We ran r²SCAN on HfMnRu₂ [P4/mmm] and found that its absorptive part of the interband relative permittivity at 3 eV is 20 and its absorptive part of the interband relative permittivity at 5 eV is 14.